Calculated properties

compound & symmetry & functional & volume of the conventional unit cell (Z = 1) [Å³] \\
\hline
Cu₃ZnGa₂ & P4/mmm & N12 & 79.03 \\